First-principles data

r2SCAN+rVV10 gives C5H8N4O2 (space group Pca21) an energy above hull of 258 meV/atom, a cohesive energy of 4.55 eV/atom and a density of 1.53 g/cm³. DFT-r2SCAN gives Ac₂CuGaO₆ (space group P4/mmm, no. 123) a nearest neighbours (Cu–O) of 1.95 Å, a nearest neighbours (Ga–O) of 1.97 Å and a nearest neighbours (Ac–O) of 2.75 Å. r2SCAN+rVV10 gives Mg₄Nb₂O₉ (0001) deposited on CaMg₂N₂ (0001) a work of separation of 1.04 J/m², a shortest distance across of 2.08 Å and an interface dipole of -0.151 eV. DFT-r2SCAN gives Ba₆Sn₂F (space group P2₁/c, no. 14) an energy above hull of 94 meV/atom, a cohesive energy of 3.30 eV/atom, a density of 4.58 g/cm³ and a formation energy with spin-orbit coupling of -1.118 eV/atom.